Calculated properties

Si0.54La0.4Zr0.06Ox glass by r2SCAN+rVV10 (remark: a learned potential made the glass) → density 4.38 g/cm³
cubic ScAl3(100)/rhombohedral GeTe(11-20) interface by r2SCAN+rVV10 → shortest distance across 2.56 Å, interface dipole -0.65 eV
Ag3AsO3 in R3c, #161, +1.5% biaxial strain in the (0001) plane by r²SCAN → volume 14.4 Å³ per atom
P4/mmm FePd(001) on Amm2 BaTiO3(010) by r2SCAN+rVV10 (remark: this method failed a lab check: work of separation) → work of separation 1.72 J/m²
Cd2MgS3 in Cmc2_1, #36, valence-band holes by HSE06 with spin–orbit coupling → highest power factor over relaxation time (with a coefficient of at least 100 microvolt per K, 300 K) 12 ×10¹⁰ W/(m K² s)
CrCu2Pd5 in Pbam, #55 by r²SCAN → volume 14.0 Å³ per atom
Nd2NiMnO6 in P21/c by r2SCAN+U → net moment without 4f moments 5 μB per formula unit, magnetisation without 4f moments 0.51 T
CoS4Ti2 in C2/m, #12 by r²SCAN → field gradient Vzz (Co) 2.00 ×10²¹ V/m², field gradient's asymmetry (Co) 0.04, quadrupole coupling size (Co) 20.3 MHz, highest NQR line (Co) 4.34 MHz, field gradient Vzz (Ti) -2.44 ×10²¹ V/m², field gradient's asymmetry (Ti) 0.14
CdF5Hg in C2/c, #15 by r²SCAN → energy above hull 84 meV/atom, cohesive energy 2.56 eV/atom, density 5.76 g/cm³, formation energy with spin-orbit coupling -1.717 eV/atom
GdRh2 in Fd-3m by vdW-DF2 → volume 19.6 Å³ per atom
C2FeMgO6 in P-1, #2 by HSE → electronic permittivity 2.90, refractive index 1.70, birefringence 0.210, reflectance below the gap 0.068, electronic polarisability 8.82 Å³ per formula unit
ThCu5Al7 in Imm2 by r²SCAN → magnetic moment 0.00 μB per atom
Ag5Pt in Cmmm, #65 by r²SCAN → permittivity at 633 nm (ε1) -9.4, permittivity at 633 nm (ε2) 9.4
Ba3O9Sc4 in R-3m, #166, substitutional Cl on the O site, site 18h at 0.16 0.84 0.78, in the growth that favours it most by r2SCAN with HSE06 band edges (remark: further charges may be stable) → formation energy with Fermi level at valence band top (charge 0) 2.97 eV
Mg5NbO6 in C2/m, #12 by AM05 → formation energy -2.31 eV per atom
La4Mg3Sn in R-3m, #166 by r²SCAN → shear modulus 20.0 GPa, Young's modulus 51.1 GPa, Poisson ratio 0.28, density 4.96 g/cm³, hydrostatic bulk modulus 38.3 GPa, universal anisotropy index 2.6